Simulation summary

DFT-LDA gives YGaN$_{2}$ in I-42d a cell volume (Z = 4) of 204.9 Å³.

rVV10 predicts that ZrSnS4 in P2/m has a volume of the unit cell of 140.9 Å³, a number of formula units Z of 1 and a volume per atom of 23.49 Å³.